1. monoclinic MnTaSe₄ (space group #10): r2SCAN+rVV10 distance to the convex hull 26 meV/atom, energy of cohesion 4.56 eV per atom, N(EF) 0.33 per eV per atom, bare Sommerfeld coefficient 4.74 mJ/(mol K²), density ρ 6.77 g/cm3, DFT+SOC formation energy -0.791 eV per atom
2. D022 VAl3 (space group I4/mmm), +0.5% biaxial strain in the (110) plane: PBEsol+DMFT Sommerfeld coefficient γ 3.108 mJ/(mol K²)
3. orthorhombic CaMg₃O₄ (space group #47): DFT (r2SCAN) constant-volume heat capacity at 50 K 7.2 J/(mol K), constant-volume heat capacity at 100 K 48.0 J/(mol K), constant-volume heat capacity at 200 K 120.8 J/(mol K), constant-volume heat capacity at 298 K 155.2 J/(mol K), constant-volume heat capacity at 600 K 186.4 J/(mol K), constant-volume heat capacity at 1000 K 194.4 J/(mol K)
4. PtNiIrAl3 (space group P4mm): PBEsol+DMFT Sommerfeld coefficient γ 4.278 mJ/(mol K²)